## rubidium silver oxide (RbAgO) (I4/mmm, No. 139)
HISS results
calculated HISS band gap: 3.44 eV
calculated HISS minimum direct gap minus fundamental gap: 0.00 eV